Computed values

r2SCAN+rVV10 run on BiFrKNa (P-3m1) finished: unit cell volume = 351.8 Å³, number of atoms in the cell = 8, volume per atom = 43.97 Å³
MACE-MPA-0 (machine-learned potential) run on ZrSnTe (P4/nmm) finished: unit cell volume (Z = 2) = 146.6 Å³, volume per atom = 24.44 Å³
EAM (force field) run on Co3PtPd (R3m) finished: unit cell volume (hexagonal axes, Z = 3) = 190.9 Å³
PBEsol run on Mg6TeSeO12 (R-3) finished: unit cell volume (hexagonal axes, Z = 3) = 644.1 Å³
r²SCAN run on Rh2HfAl (Fm-3m) finished: unit cell volume (Z = 4) = 245.6 Å³
r²SCAN run on B12Sc (Fm-3m) finished: unit cell volume = 405.1 Å³, number of atoms in the cell = 52
LDA run on Ag2AlSn (P4/mmm) finished: unit cell volume (Z = 1) = 72.02 Å³, volume per atom = 18.01 Å³
r²SCAN run on BaO (Cmcm) finished: unit cell volume (Z = 4) = 177.0 Å³